Computed values

| formula | space group | functional | result |
|---|---|---|---|
| Ca2Sn3O8 | C2/m | r2SCAN | percent change of axes for 1 percent of volume (a) 0.43; percent change of axes for 1 percent of volume (b) 0.26; percent change of axes for 1 percent of volume (c) 0.26 |
| benitoite-type BaTiSi3O9 | - | r2SCAN | percent change of axes for 1 percent of volume (a) 0.37; percent change of axes for 1 percent of volume (c) 0.26 |
| Ti5P3 | P63/mcm | r2SCAN | percent change of axes for 1 percent of volume (a) 0.32; percent change of axes for 1 percent of volume (c) 0.36 |
| Ba6Ni5O15 | R32 | r2SCAN+U | percent change of axes for 1 percent of volume (a) 0.38; percent change of axes for 1 percent of volume (c) 0.24 |
| Gd2ReO5 | P4/n | r2SCAN | percent change of axes for 1 percent of volume (a) 0.25; percent change of axes for 1 percent of volume (c) 0.49 |
| AgAsSe3F6 | C2/m | r2SCAN+rVV10 | percent change of axes for 1 percent of volume (a) 0.33; percent change of axes for 1 percent of volume (b) 0.40; percent change of axes for 1 percent of volume (c) 0.27 |
| Ruddlesden–Popper Sr4Cr3O10 | - | r2SCAN+U | percent change of axes for 1 percent of volume (a) 0.35; percent change of axes for 1 percent of volume (c) 0.31 |
| In2Te5(I) | - | r2SCAN+rVV10 | percent change of axes for 1 percent of volume (a) 0.17; percent change of axes for 1 percent of volume (b) 0.37; percent change of axes for 1 percent of volume (c) 0.46 |